Computed values

Calculations on H$_9$Na$_2$Tc (P$\bar{6}$2m) with DFT (r2SCAN) yield a volume of 9.1 Å³ per atom.
Calculations on AsKSe$_2$ (Cc) with r²SCAN+rVV10 yield a bulk elastic modulus of 15 GPa.
Calculations on (NO2)NbF6 (Cmmm) with BSE on r²SCAN yield a linear dichroism at the O 1s absorption edge of 11.50 Mb and an E$_{CBM}$ − E$_{peak}$ for the first O K-edge XANES peak (BSE) of 7.9 eV.
Calculations on NbPt (P4/nmm) with hybrid DFT (HSE06) yield a lowest q = 0 optical phonon frequency ν$_{opt}$ (minus sign if imaginary) of 71.15 cm-1.
Calculations on GaIr$_2$SiY (P4/nmm) with DFT (r2SCAN) yield a principal EFG component V$_{zz}$ at the Si site of -2.38 ×10²¹ V/m² and a Si quadrupolar asymmetry parameter η$_Q$ of 0.00.
With r²SCAN+rVV10, we obtain for BaSrPdZn (R3m) a net magnetisation M of the isolated layer of 0.26 μB per formula unit, a monolayer thickness between outermost atomic centers of 4.10 Å, a lattice strain on going from bulk to free-standing monolayer of 0.0 %, a bulk interlayer spacing of 8.10 Å and a distance of closest approach between atoms of different layers of 4.72 Å.
Calculations on Ga2SeTe2 (Cc) (-1.5% biaxial strain in the (010) plane, other dimensions held) with DFT (r2SCAN) yield an average nearest-neighbor distance of 2.466 Å, a shortest Ga–X distance (X in the first shell) of 2.350 Å and a largest Ga–ligand distance in the first coordination shell of 2.679 Å.
With r²SCAN+rVV10, we obtain for Be$_4$GeTe$_5$ (P3m1) a ΔE$_f$ of -0.33 eV atom⁻¹.
Calculations on a Ba-on-Sn antisite (Ba$_{Sn}$) in Ba$_4$O$_{10}$Sn$_3$ (I4/mmm) (site 2a at 0 0 0) with hybrid DFT (HSE06) (remark: further charges may be stable) yield a double acceptor level (−/2−) above E$_v$ of 1.15 eV and a double acceptor level (−/2−) below E$_c$ of 1.98 eV.
Calculations on AgAlCdTe$_3$ (Cm) with hybrid DFT (HSE06) yield a theoretical direct gap E$_g$^dir of 1.34 eV and a theoretical band gap with SOC of 1.21 eV.
With r²SCAN+rVV10, we obtain for La3CuSiSe7 (P63) (at 600 K) a κ$_{ph}$ of 1.0 W/m·K, an isotope-pure lattice thermal conductivity (LTC) of 1.0 W/m·K, a lattice thermal conductivity κ$_L$ for 100 nm grains of 0.84 W/m·K, a lattice component of thermal diffusivity of 0.64 mm²/s, a C$_V$ per unit volume of 1.62 MJ/(m³ K) and a heat-capacity-weighted anharmonic phonon linewidth as a percentage of frequency of 3.9.
Calculations on Au$_3$CaY$_2$ (P4/mmm) with MS-B86bl yield a theoretical energy gap of 0.00 eV.
Calculations on K2CaCdBi2 (Ibam) with r²SCAN+rVV10 yield a ΔE$_f$ of -0.65 eV atom⁻¹.
With DFT (r2SCAN), we obtain for CaMgPt4 (F-43m) a volume of 17.9 Å³ per atom.
With hybrid DFT (HSE06), we obtain for Dy$_2$O$_6$Rb$_3$Tm (C2/m) (remark: 4f levels left out) a theoretical energy gap of 5.10 eV.
With DFT (r2SCAN), we obtain for ordered In$_{0.5}$Ga$_{0.5}$N (Pmc2$_1$) (at 300 K) a κ$_{ph}$ of 73 W/m·K, an isotope-pure lattice thermal conductivity (LTC) of 77 W/m·K, a lattice thermal conductivity κ$_L$ for 100 nm grains of 25 W/m·K, a lattice component of thermal diffusivity of 32 mm²/s, a C$_V$ per unit volume of 2.31 MJ/(m³ K) and a heat-capacity-weighted anharmonic phonon linewidth as a percentage of frequency of 0.27.
With r²SCAN+rVV10, we obtain for Ba$_2$NRuZn (P4/mmm) a maximum ρλ over the transport axes of 21.4 ×10⁻¹⁶ Ω m².
With DFT (LDA), we obtain for CaSi$_3$Sr (Cmcm) a net magnetization of 0.00 μB/atom.
Calculations on AlCu$_6$Si (P4/mmm) with DFT (r2SCAN) yield an imaginary dielectric function ε$_2$ (interband only) at 0.5 eV of 63, an imaginary dielectric function ε$_2$ (interband only) at 0.75 eV of 29, an imaginary dielectric function ε$_2$ (interband only) at 1 eV of 18, an imaginary dielectric function ε$_2$ (interband only) at 1.25 eV of 12, an imaginary dielectric function ε$_2$ (interband only) at 1.5 eV of 9.8 and an imaginary dielectric function ε$_2$ (interband only) at 2 eV of 9.5.
Calculations on scheelite-type sodium perrhenate with DFT (r2SCAN) yield a ΔE$_f$ of -1.98 eV atom⁻¹. When it is measured, the formation enthalpy is -249.4 kcal/mol, or -1.803 eV/atom (298 K).
Calculations on Au$_2$CoFe (P4/mmm) with DFT (r2SCAN) yield a maximum atomic magnetic moment μ$_{max}$ of 3.29 μB, a net magnetization of 1.02 T, a magnitude of the spin polarization at the Fermi level of 35 % and an energy of the lowest non-ferromagnetic order relative to the ferromagnetic state of 58 meV per magnetic atom.
With r²SCAN+rVV10, we obtain for Y5AlBi2 (Pbam) an orbital-resolved DOS at E$_F$ for Y 4d (eV⁻¹ per Y atom) of 0.71, an orbital-resolved DOS at E$_F$ for Al 3p (eV⁻¹ per Al atom) of 0.18, an orbital-resolved DOS at E$_F$ for Bi 6s (eV⁻¹ per Bi atom) of 0.004 and an orbital-resolved DOS at E$_F$ for Bi 6p (eV⁻¹ per Bi atom) of 0.050.
Calculations on Al$_2$GaP$_3$ (Imm2) (at 4 GPa) with PET-OMAD-S (machine-learned potential) yield a κ$_l$,avg (300 K) of 37.19 W/m·K and an average κ$_L$ at 300 K (isotopically pure) of 37.89 W/m·K.
With r²SCAN+rVV10, we obtain for amorphous La$_{0.88}$Si$_{0.12}$O$_x$ (remark: a learned potential made the glass) a harmonic vibrational heat capacity per unit mass at 500 K of 0.391 kJ/(kg K) and a harmonic vibrational heat capacity per unit mass at 600 K of 0.400 kJ/(kg K).